Within r²SCAN, Ti$_4$C$_3$N [Pm$\bar{3}$m, #221] (T = 600 K) is found to have a median free path (heat carriers) of 28 nm, a median speed (heat carriers) of 5.3 km/s and a median lifetime (heat carriers) of 4.9 ps. C13H9IN2O2 [P-1] was studied in r2SCAN+rVV10, where its electron effective mass equals 13.00 m_e. O$_9$Si$_{91}$ glass (density 2.122 g/cm³) was studied in r2SCAN+rVV10 (remark: a learned potential made the glass), where its Cahill-Pohl minimum thermal conductivity at 300 K equals 0.97 W/(m K), its Cahill-Pohl minimum thermal conductivity at high temperature equals 1.1 W/(m K), its longitudinal speed of sound equals 7.10 km/s and its transverse speed of sound equals 4.33 km/s. Ru$_2$RhPt [P4mm, #99] was studied in SG4, where its density of states within about 0.4 eV of the Fermi level equals 1.087 states/eV per atom. An Ag-site vacancy (VAg) in BaSrAg$_2$Te$_2$F$_2$ [P4mm, #99] (optimal growth conditions for forming the defect) was studied in r2SCAN with HSE06 band edges, where its formation energy with Fermi level at valence band top (charge 0) equals 0.85 eV and its formation energy with Fermi level at valence band top (charge -1) equals 0.92 eV. A neutral Ni-site vacancy (VNi) in Ni$_2$Cu$_7$ [P$\bar{3}$1m, #162] (27-atom simulation cell) was studied in r2SCAN+rVV10, where its density of states within about 0.4 eV of the Fermi level equals 0.510 states/eV per atom. Within r²SCAN, Ta6Rh5Pt [Immm] is found to have a mean interband ε2 from 800 to 2500 nm of 21. Within PET-OMat-S (machine-learned potential), ordered NaSe$_{0.5}$S$_{0.5}$ [P6$_3$mc, #186] is found to have a volume of 24.4 Å³/atom. Within r²SCAN, LaYPdCu [Amm2, #38] is found to have a volume of 23.7 Å³/atom. Ba$_{10}$Al$_3$Ge$_7$ [P6$_3$/mcm, #193] was studied in r²SCAN, where its magnetisation equals 0.013 T and its spin polarisation at Fermi level equals 40 %. LaPt$_4$Ga [P$\bar{6}$m2, #187] was studied in r²SCAN, where its volume equals 18.6 Å³/atom. MoN$_2$ [P$\bar{6}$m2, #187] was studied in r²SCAN, where its electron Frohlich coupling equals 0.001, its electron polaron binding equals 0.12 meV, its electron polaron mass equals 0.62 m_e, its hole Frohlich coupling equals 0.001, its hole polaron binding equals 0.079 meV and its hole polaron mass equals 0.43 m_e. Within DD-RSH-CAM, an O-site vacancy (VO) in Ba$_2$YHO$_3$ [P4/nmm, #129] (2c site (0.25, 0.25, 0.92)) is found to have a transition level above valence band (-1/-2) of 5.35 eV and a transition level below conduction band (-1/-2) of 0.45 eV. In$_9$Sn$_2$Bi [P4/mmm, #123] was studied in r²SCAN, where its states at the Fermi level equals 0.44 per eV per atom. Pb$_3$TiO$_5$ [P2$_1$, #4] was studied in r²SCAN, where its elastic constant (C44) equals 21.5 GPa, its elastic constant (C55) equals 26.2 GPa, its elastic constant (C66) equals 29.7 GPa, its elastic constant (C15) equals 6.5 GPa, its elastic constant (C25) equals 1.2 GPa and its elastic constant (C35) equals 3.0 GPa. Within r2SCAN + SOC, MnNbF$_6$ [P$\bar{1}$, #2] is found to have an orbital moments (spins along [−0.91 1 −0.15], Nb) of -0.071 μB and an orbital moments (spins along [0.34 0.55 1], Nb) of -0.031 μB.